Computed values

## Tl4PaSe4 (No. 12)
r2SCAN+rVV10 shifted to the HSE06 gap results
b-axis refractive index at 589 nm: 2.93
index of refraction at 589 nm for light polarized 59° from the c-axis: 3.00
refractive index for 589 nm light polarised at an angle of 28° to the a-axis: 3.04

## YBi3O6 (No. 148)
r2SCAN shifted to the HSE06 gap results
refractive index perpendicular to the c axis at 589 nm: 2.37
index of refraction along c at a wavelength of 589 nm: 2.28

## Bi2CuScSe5 (No. 36)
r2SCAN shifted to the HSE06 gap with spin–orbit coupling results
RI at 589 nm (along a): 4.50
b-axis refractive index at 589 nm: 4.44
index of refraction along c at a wavelength of 589 nm: 4.04

## Li4CuAt5 (No. 160)
r2SCAN+rVV10 shifted to the HSE06 gap results
refractive index perpendicular to the c axis at 589 nm: 2.12
index of refraction along c at a wavelength of 589 nm: 2.04

## sanbornite (barium disilicate)
r2SCAN shifted to the HSE06 gap results
RI at 589 nm (along a): 1.60
b-axis refractive index at 589 nm: 1.61
index of refraction along c at a wavelength of 589 nm: 1.62
measured: refractive index 1.617 (sanbornite (β, orthorhombic), at 589 nm, single value for biaxial crystal)

## Ba2SnSbAs (No. 11)
r2SCAN+rVV10 shifted to the HSE06 gap results
refractive index for 589 nm light polarised at an angle of 47° to the a-axis: 3.63
b-axis refractive index at 589 nm: 3.90
index of refraction at 589 nm for light polarized 30° from the c-axis: 4.00

## La2MoO4(SeO3)2 (No. 2)
r2SCAN shifted to the HSE06 gap results
refractive index for 589 nm light polarised at an angle of 59° to the a-axis: 1.97
refractive index at 589 nm in a direction 31° from the b axis: 2.01
index of refraction at 589 nm for light polarized 33° from the c-axis: 2.02

## Ni2CoO2(BO3) ludwigite
r2SCAN+U shifted to the HSE06 gap results
RI at 589 nm (along a): 2.26
b-axis refractive index at 589 nm: 2.14
index of refraction along c at a wavelength of 589 nm: 2.29